First-principles data

Q: What does a photodiode's simulation (drift-diffusion from r2SCAN+rVV10 and HSE06, with an input set by hand) give for Se8S (#5) (wavelength: 580, thickness: 500, diameter: 5, bias: 0, gap: HSE06, bands: semilocal, shift: 0.2) (remark: with an input set by hand)?
A: The photodiode quantum efficiency (QE) at 580 nm is 95 %.